Calculated properties

VMn3Al2 (space group P-3m1) / r2SCAN / volume of the conventional unit cell 84.48 Å³ / number of formula units Z 1
Fe2SBr2 (space group Cmc2_1) / r2SCAN+rVV10 / volume of the conventional unit cell 482.2 Å³ / number of formula units Z 4 / volume per atom 24.11 Å³
K2MgSnTe4 (space group I-42m) / PBEsol / volume of the conventional unit cell (16 atoms) 527.5 Å³
ZrHf4Co (space group P4/mmm) / SevenNet-l3i5 (machine-learned potential) / volume of the conventional unit cell (Z = 1) 120.6 Å³ / volume per atom 20.10 Å³
Mo4AgB4Sb (space group P222_1) / r2SCAN / volume of the conventional unit cell (40 atoms) 516.8 Å³
HfSnO4 (space group P-4m2) / PET-OMAD-S (machine-learned potential) / volume of the conventional unit cell (Z = 1) 67.34 Å³
Y2Zn2O5 (space group Pnma) / r2SCAN / volume of the conventional unit cell (36 atoms) 502.6 Å³
Pb2BiVO6 (space group Pmm2) / PBE / volume of the conventional unit cell (Z = 1) 173.0 Å³